First-principles data

CuAlSiTe4 (I-4)
functional: hybrid DFT (HSE06)
cell volume: 416.1 Å³
number of atoms in the cell: 14
volume per atom: 29.72 Å³

YInN<sub>2</sub> (P2<sub>1</sub>/m, monoclinic)
functional: SevenNet-0+D3(BJ) (machine-learned potential)
unit-cell volume (Z = 4): 218.1 Å³

AgSbSe<sub>3</sub> (C2/m, monoclinic)
functional: DFT (r2SCAN)
cell volume (Z = 4): 549.9 Å³

WTiCrC<sub>3</sub> (P3m1, trigonal)
functional: DFT (r2SCAN)
volume of the conventional unit cell (Z = 1): 58.99 Å³
volume per atom: 9.832 Å³